FrSnSbTe3 (P21/m) | r2SCAN+rVV10 | E above hull: 4 meV atom⁻¹ | ρ: 5.77 g/cm^3 | DFT+SOC formation energy: -0.497 eV atom⁻¹
ferric antimonate (No. 65), at 300 K | r2SCAN+U | phonon frequency at which cumulative κ_lat reaches 50% of the total: 108 cm⁻¹ | phonon frequency at which cumulative κ_lat reaches 90% of the total: 271 cm⁻¹